First-principles data

Within r²SCAN with HSE06 band edges, Sr substituting for Ag (Sr_Ag) in AgIr(SO4)2 in C2/m, #12 (in the growth regime where the defect forms most readily) (remark: further charges may be stable) is found to have a charge-state +1 formation energy (EF at the VB maximum) of -0.20 eV and a charge-state 0 formation energy (EF at the VB maximum) of 2.28 eV.

Interstitial N (N_i) in Y2(CN2)3 in R-3c, #167 (in equilibrium with the competing phases the host would decompose into) was studied in r²SCAN with HSE06 band edges (remark: further charges may be stable), where its charge-state 0 formation energy (EF at the VB maximum) equals 4.04 eV, its charge-state -1 formation energy (EF at the VB maximum) equals 6.32 eV, its charge-state -2 formation energy (EF at the VB maximum) equals 11.23 eV and its charge-state -3 formation energy (EF at the VB maximum) equals 16.08 eV.

Te substituting for As (Te_As) in ZnAs2 in P4_32_12, #96 (8b site (0.0, 0.98, 0.87), under growth conditions most favorable to the defect) was studied in r²SCAN with HSE06 band edges (remark: further charges may be stable), where its charge-state +1 formation energy (EF at the VB maximum) equals 0.23 eV and its charge-state 0 formation energy (EF at the VB maximum) equals 1.72 eV.

Within r²SCAN+rVV10 with HSE06 band edges, O on Br's site in ThNBr in P4/nmm (in the growth that favours it most) is found to have a charge-state +1 formation energy (EF at the VB maximum) of 2.01 eV and a charge-state -1 formation energy (EF at the VB maximum) of 4.14 eV.

O vacancy in Li4Ca(BO3)2 in Pnnm (site 4g at 0.07 0.65 0, in the growth that favours it most) was studied in r²SCAN with HSE06 band edges (remark: further charges may be stable), where its charge-state +2 formation energy (EF at the VB maximum) equals -4.84 eV, its charge-state +1 formation energy (EF at the VB maximum) equals -1.82 eV and its charge-state 0 formation energy (EF at the VB maximum) equals 1.55 eV.

Within r²SCAN with HSE06 band edges, Ni substituting for Sn (Ni_Sn) in Ca2SnO4 in Pbam, #55 (in the growth regime where the defect forms most readily) (remark: further charges may be stable) is found to have a charge-state +2 formation energy (EF at the VB maximum) of 0.20 eV, a charge-state +1 formation energy (EF at the VB maximum) of 0.44 eV, a charge-state 0 formation energy (EF at the VB maximum) of 1.17 eV, a charge-state -1 formation energy (EF at the VB maximum) of 3.43 eV and a charge-state -2 formation energy (EF at the VB maximum) of 6.61 eV.

Sb substituting for Ge (Sb_Ge) in Ge(SeO3)2 in Pa-3, #205 (in the growth regime where the defect forms most readily) was studied in r²SCAN with HSE06 band edges (remark: further charges may be stable), where its charge-state +1 formation energy (EF at the VB maximum) equals -2.71 eV, its charge-state 0 formation energy (EF at the VB maximum) equals 1.44 eV and its charge-state -1 formation energy (EF at the VB maximum) equals 5.50 eV.

Eu substituting for Ca (Eu_Ca) in CaAl2O(BO3)2 in R-3c, #167 (in the growth regime where the defect forms most readily) was studied in r²SCAN with HSE06 band edges, where its charge-state +1 formation energy (EF at the VB maximum) equals -2.59 eV and its charge-state 0 formation energy (EF at the VB maximum) equals 0.22 eV.

Within r²SCAN+rVV10 with HSE06 band edges, an Al antisite on the Ga site (Al_Ga) in Cu2GaAlTe4 in I-4, #82 (in the growth regime where the defect forms most readily) is found to have a charge-state 0 formation energy (EF at the VB maximum) of 0.00 eV.

Within r²SCAN with HSE06 band edges, interstitial H in SrAg2SiS4 in I222 (in the growth that favours it most) is found to have a charge-state +1 formation energy (EF at the VB maximum) of 1.53 eV, a charge-state 0 formation energy (EF at the VB maximum) of 2.15 eV and a charge-state -1 formation energy (EF at the VB maximum) of 2.37 eV.

Li substituting for Zn (Li_Zn) in ZnSb2O4 in P4_2/mbc, #135 (in the growth regime where the defect forms most readily) was studied in r²SCAN with HSE06 band edges (remark: further charges may be stable), where its charge-state 0 formation energy (EF at the VB maximum) equals 1.79 eV and its charge-state -1 formation energy (EF at the VB maximum) equals 2.50 eV.

O on Se's site in RbAgSe4 in P212121 (site 4a at 0.19 0.86 0.1, in the growth that favours it most) was studied in r²SCAN+rVV10 with HSE06 band edges (remark: further charges may be stable), where its charge-state +2 formation energy (EF at the VB maximum) equals 1.12 eV, its charge-state +1 formation energy (EF at the VB maximum) equals 1.27 eV and its charge-state 0 formation energy (EF at the VB maximum) equals 1.20 eV.